DFT results

r²SCAN+rVV10 predicts that a hexagonal Co(10-10)/hexagonal MnTe(10-12) junction has a d$_{min}$ (film–substrate) of 2.45 Å and an interfacial dipole of 0.58 eV.

r²SCAN+rVV10 predicts that Fm-3m Rh2P(110) on F-43m ZnS(110) has a d$_{min}$ (film–substrate) of 2.35 Å and an interfacial dipole of 0.216 eV.

r²SCAN+rVV10 predicts that a trigonal SiO$_2$(10-10)/wolframite-type InNbO$_4$(010) junction has a d$_{min}$ (film–substrate) of 1.69 Å.

r²SCAN+rVV10 gives a rock-salt NbN(100)/trigonal BaMg$_2$P$_2$(0001) junction a d$_{min}$ (film–substrate) of 2.16 Å and an interfacial dipole of 0.315 eV.

r²SCAN+rVV10 gives a trigonal BiPO$_4$(10-10)/tetragonal BPO$_4$(100) junction a d$_{min}$ (film–substrate) of 1.42 Å.

r²SCAN+rVV10 predicts that a cubic HfN(100)/zircon-type YVO$_4$(110) junction has a d$_{min}$ (film–substrate) of 2.05 Å and an interfacial dipole of -2.48 eV.

r²SCAN+rVV10 gives an orthorhombic Ni$_2$Si(001)/wurtzite-derived Mg$_2$PN$_3$(100) junction a d$_{min}$ (film–substrate) of 1.86 Å and an interfacial dipole of 2.26 eV.

r²SCAN+rVV10 predicts that a TaN(11-20) (P-62m)/cubic SrTe(100) junction, lattice match 2 has a d$_{min}$ (film–substrate) of 2.70 Å.

r²SCAN+rVV10 predicts that a face-centered cubic Pd(100)/orthorhombic AlInN$_2$(100) [wurtzite (11-20)] junction, lattice match 3 has a d$_{min}$ (film–substrate) of 2.13 Å and an interfacial dipole of 0.951 eV.

r²SCAN+rVV10 predicts that a tetragonal Ta$_2$Ni(211)/ε-GaSe(0001) junction has a d$_{min}$ (film–substrate) of 2.38 Å and an interfacial dipole of -0.51 eV.

r²SCAN+rVV10 gives a CaF2-type NiSi$_2$(111)/trigonal Ge$_2$Sb$_2$Te$_5$(0001) junction a d$_{min}$ (film–substrate) of 2.86 Å and an interfacial dipole of 0.19 eV.

r²SCAN+rVV10 predicts that an orthorhombic Cu$_2$SnTe$_3$(010)/orthorhombic GeSe(001) junction has a d$_{min}$ (film–substrate) of 2.36 Å and an interfacial dipole of -0.01 eV.

r²SCAN+rVV10 predicts that a B1 MgO(100)/cubic ZnAl$_2$O$_4$(100) junction has a d$_{min}$ (film–substrate) of 1.84 Å and an interfacial dipole of -1.58 eV.

r²SCAN+rVV10 predicts that a body-centered cubic W(110)/cubic Ba$_2$MgWO$_6$(110) junction has a d$_{min}$ (film–substrate) of 1.96 Å and an interfacial dipole of 1.51 eV.

r²SCAN+rVV10 predicts that an orthorhombic CuSe$_2$(001)/trigonal CaZn$_2$P$_2$(10-11) junction has a d$_{min}$ (film–substrate) of 2.55 Å and an interfacial dipole of 0.97 eV.

r²SCAN+rVV10 predicts that a rhombohedral Bi$_3$Se$_4$(0001)/hexagonal BN(0001) junction has a d$_{min}$ (film–substrate) of 3.58 Å and an interfacial dipole of 0.21 eV.

r²SCAN+rVV10 predicts that a TaN(10-11) (P-62m)/cubic HfO$_2$(110) junction has a d$_{min}$ (film–substrate) of 1.89 Å and an interfacial dipole of 1.39 eV.

r²SCAN+rVV10 predicts that a monoclinic Pd$_7$Se$_2$(001)/cubic perovskite KMgH$_3$(110) junction has a d$_{min}$ (film–substrate) of 1.66 Å and an interfacial dipole of 2.07 eV.

r²SCAN+rVV10 gives a cubic FeSi(100)/tetragonal HgCdTe$_2$(001) [zincblende (100)] junction a d$_{min}$ (film–substrate) of 2.53 Å.

r²SCAN+rVV10 gives Pm-3m LaPd3(100) on P-3m1 SrZn2P2(0001) a d$_{min}$ (film–substrate) of 2.39 Å and an interfacial dipole of 0.31 eV.

r²SCAN+rVV10 gives P21/m MoTe2(001) on Fm-3m CsH(110) a d$_{min}$ (film–substrate) of 3.46 Å and an interfacial dipole of 1.70 eV.

r²SCAN+rVV10 predicts that a tetragonal TaO$_2$(100)/hexagonal Si$_3$N$_4$(10-10) junction has a d$_{min}$ (film–substrate) of 1.63 Å and an interfacial dipole of -1.46 eV.

r²SCAN+rVV10 gives Ag2BaSnSe4(100) with a NiSb2(110) overlayer a d$_{min}$ (film–substrate) of 2.37 Å and an interfacial dipole of -0.06 eV.

r²SCAN+rVV10 predicts that a cubic LaSe(100)/cubic InP(110) junction has a d$_{min}$ (film–substrate) of 2.93 Å and an interfacial dipole of -2.08 eV.

r²SCAN+rVV10 gives a face-centered cubic Pt(110)/tetragonal La$_2$O$_2$Te(103) junction a d$_{min}$ (film–substrate) of 2.08 Å and an interfacial dipole of 1.94 eV.

r²SCAN+rVV10 predicts that a hexagonal V$_2$AlC(0001)/cubic PbSe(111) junction has a d$_{min}$ (film–substrate) of 2.42 Å.

r²SCAN+rVV10 predicts that a face-centered cubic Au(100)/tetragonal AgAlSe$_2$(101) junction, lattice match 4 has a d$_{min}$ (film–substrate) of 2.56 Å and an interfacial dipole of 0.189 eV.